EuGe2-type strontium digermanide, n-type carriers by r2SCAN + SOC (remark: The undoped crystal's own electrons and holes change the coefficient by 10 μV/K or more up to 10²¹ per cm³ at 300 K, up to 10²¹ at 600 K and up to 10²¹ at 900 K, and the second set's often at heavier doping and lower temperature too. Those values hang on the overlap, and on giving electrons and holes the same relaxation time. r2SCAN can close a real gap. HSE06 gives these bands no gap) → Seebeck coefficient at 900 K (doping 1e+18 per cm³) -41 μV/K, Seebeck coefficient at 900 K (doping 1e+19 per cm³) -42 μV/K, Seebeck coefficient at 900 K (doping 1e+20 per cm³) -51 μV/K, Seebeck coefficient at 900 K (doping 1e+21 per cm³) -80 μV/K
BiOI on GeI2 by r2SCAN+rVV10 → binding energy 10.47 meV/Å², spacing 3.761 Å
W$_2$C(101) [Pbcn]/Pr$_2$O$_2$Se(0001) [P$\bar{3}$m1] by r2SCAN+rVV10 → shortest distance across 1.98 Å, interface dipole 1.75 eV
AlAuNb in P$\bar{6}$m2, (11$\bar{2}$0) surface, 8.7 Å film by r2SCAN+D3(BJ)+SOC (remark: doubtful: it includes the strain energy of another functional's geometry) → surface energy 2.13 J/m²
GaIr$_2$BaGe in P4/nmm by r2SCAN meta-GGA → field gradient Vzz (Ba) -2.14 ×10²¹ V/m², field gradient's asymmetry (Ba) 0.00, quadrupole coupling size (Ba) 12.2 MHz, highest NQR line (Ba) 6.10 MHz, field gradient Vzz (Ga) 0.05 ×10²¹ V/m², field gradient's asymmetry (Ga) 0.00
SnGaNi$_6$ in P4/mmm by r2SCAN meta-GGA → states at Fermi level with spin-orbit coupling 0.43 per eV per atom
In$_2$Mg$_3$Ba$_2$ in C2/m by r2SCAN meta-GGA → nearest neighbours (Mg–In) 3.00 Å, nearest neighbours (Ba–In) 3.67 Å
Cu$_3$PdMg$_4$ in P4/mmm by r2SCAN meta-GGA → mean Bader basin volume (Mg) 5.8 Å³, mean Bader basin volume (Pd) 28.7 Å³, mean Bader basin volume (Cu) 23.7 Å³
AuPd$_2$Ca in R$\bar{3}$m by r2SCAN meta-GGA → energy of formation -0.64 eV per atom
AlAuLa$_2$Te$_5$ in Cmc2$_1$ by r2SCAN+rVV10 → field gradient Vzz (Al) -0.39 ×10²¹ V/m², field gradient's asymmetry (Al) 0.87, quadrupole coupling size (Al) 1.40 MHz, highest NQR line (Al) 0.377 MHz
Tl2AgRhF6 in Fm-3m by HSE06 hybrid DFT → calculated band gap 3.25 eV
Pu$_2$CsBr$_6$ in P$\bar{3}$1m by r2SCAN+U → sizes of spin moments (with spin-orbit coupling, Pu) 5.05 μB, net spin moment (with spin-orbit coupling) 10.72 μB per formula unit
SrZn5 in P6/mmm by r2SCAN meta-GGA → highest phonon frequency 222 cm-1, mean phonon frequency 122 cm-1, Debye temperature of the mean phonon frequency 234 K, widest phonon gap 0 cm-1, zero point energy 22.7 meV/atom, isochoric specific heat at 298 K 0.350 J/(g K)
TiNpSrO₆ in P-31c by r2SCAN meta-GGA → energy above hull 37 meV/atom, cohesive energy 6.35 eV/atom, density 5.86 g/cm³, formation energy with spin-orbit coupling -3.289 eV/atom
PtPd$_2$Nb in I4/mmm by r2SCAN meta-GGA → plasma frequency 4.83 eV, rms Fermi velocity 5.26 ×10⁵ m/s, resistivity times mean free path 12.0 ×10⁻¹⁶ Ω m², lowest plasma frequency 3.84 eV, highest plasma frequency 5.25 eV, resistivity times mean free path along best axis 10.1 ×10⁻¹⁶ Ω m²
InV2O6 in C2 by r2SCAN+U (remark: has imaginary modes) → most imaginary phonon frequency -142 cm-1, highest phonon frequency 781 cm-1, highest longitudinal phonon frequency at gamma 754 cm-1
Sr2Lu2O5 in Cmcm by r2SCAN meta-GGA → energy of formation -3.44 eV per atom
Cu2HgBrCl2I in P1, -0.8% biaxial strain in the (001) plane by GFN1-xTB (tight binding) → energy relative to the unstrained cell 0.354 meV/atom, mean in-plane stress, positive in tension -0.216 GPa
ordered Cd$_{0.8}$Zn$_{0.2}$Se in R3m by HSE06 hybrid DFT → calculated least direct gap 1.57 eV, calculated band gap with spin-orbit coupling 1.43 eV
SnK$_2$Cl$_4$F$_2$ in C2/m by r2SCAN + SOC → valence spin splitting 0.00 meV, valence spin splitting coefficient α 0.00 eV Å, conduction spin splitting 0.00 meV, conduction spin splitting coefficient α 0.00 eV Å
AlAuNb$_2$ in I4/mmm by r2SCAN meta-GGA → calculated band gap 0.00 eV
Zn$_2$LaBaSi$_2$ in P$\bar{3}$m1, -2% biaxial strain in the (0001) plane by r2SCAN+D3(BJ)-ATM+SOC → density of states within about 0.2 eV of the Fermi level 0.534 states/eV per atom, energy relative to the unstrained cell 9.864 meV/atom, mean in-plane stress, positive in tension -3.391 GPa
TaNbO4 in Pmn21 by r2SCAN meta-GGA → lattice constant a 2.906 Å, lattice constant b 9.901 Å, lattice constant c 4.933 Å, density 7.907 g/cm³, mean distance to the nearest neighbour 1.992 Å, shortest distance from Ta to its first shell of neighbours 1.953 Å
ordered Hf$_{0.5}$Zr$_{0.5}$O$_2$ in P$\bar{1}$ by r2SCAN meta-GGA → field gradient Vzz (Hf) 12.4 ×10²¹ V/m², field gradient's asymmetry (Hf) 0.15, quadrupole coupling size (Hf) 1014 MHz, highest NQR line (Hf) 217 MHz, field gradient Vzz (Zr) 5.62 ×10²¹ V/m², field gradient's asymmetry (Zr) 0.06